Nb-Pd-Ag compound NbPd<sub>6</sub>Ag<sub>5</sub> (space group Cmmm, orthorhombic) by r²SCAN → ratio of absorption cross-section to particle volume for a small sphere suspended in water at wavelengths of 400 to 700 nm 12 μm²/μm³, ratio of absorption cross-section to particle volume for a small sphere suspended in water at wavelengths of 700 to 1350 nm 3.7 μm²/μm³
Bi<sub>2</sub>ScO<sub>6</sub> (bismuth scandium oxide) (space group P321, trigonal) by r²SCAN → ratio of absorption cross-section to particle volume for a small sphere suspended in water at wavelengths of 400 to 700 nm 11 μm²/μm³, ratio of absorption cross-section to particle volume for a small sphere suspended in water at wavelengths of 700 to 1350 nm 4.6 μm²/μm³
Ba-Ca-Pd compound BaCa<sub>2</sub>Pd<sub>2</sub> (space group C2/m, monoclinic) by r²SCAN → ratio of absorption cross-section to particle volume for a small sphere suspended in water at wavelengths of 400 to 700 nm 31 μm²/μm³, ratio of absorption cross-section to particle volume for a small sphere suspended in water at wavelengths of 700 to 1350 nm 8.1 μm²/μm³
Ba-Au-Al compound Ba<sub>2</sub>Au<sub>2</sub>Al (space group C2/m, monoclinic) by r²SCAN → ratio of absorption cross-section to particle volume for a small sphere suspended in water at wavelengths of 400 to 700 nm 32 μm²/μm³, ratio of absorption cross-section to particle volume for a small sphere suspended in water at wavelengths of 700 to 1350 nm 6.5 μm²/μm³
rock-salt HfC (space group Fm-3m) by r²SCAN → ratio of absorption cross-section to particle volume for a small sphere suspended in water at wavelengths of 400 to 700 nm 17 μm²/μm³, ratio of absorption cross-section to particle volume for a small sphere suspended in water at wavelengths of 700 to 1350 nm 6.9 μm²/μm³
Ba-Mg-Sn-Bi compound Ba<sub>2</sub>Mg<sub>4</sub>Sn<sub>3</sub>Bi (space group P-4m2, tetragonal) by r²SCAN → ratio of absorption cross-section to particle volume for a small sphere suspended in water at wavelengths of 400 to 700 nm 11 μm²/μm³, ratio of absorption cross-section to particle volume for a small sphere suspended in water at wavelengths of 700 to 1350 nm 7.8 μm²/μm³
Sc-Mg-Rh-Al compound Sc<sub>2</sub>MgRh<sub>4</sub>Al (space group P4/mmm, tetragonal) by r²SCAN → ratio of absorption cross-section to particle volume for a small sphere suspended in water at wavelengths of 400 to 700 nm 21 μm²/μm³, ratio of absorption cross-section to particle volume for a small sphere suspended in water at wavelengths of 700 to 1350 nm 4.9 μm²/μm³
Ca-Rh-Sn compound Ca<sub>2</sub>RhSn<sub>2</sub> (space group C2/m, monoclinic) by r²SCAN → ratio of absorption cross-section to particle volume for a small sphere suspended in water at wavelengths of 400 to 700 nm 22 μm²/μm³, ratio of absorption cross-section to particle volume for a small sphere suspended in water at wavelengths of 700 to 1350 nm 7.7 μm²/μm³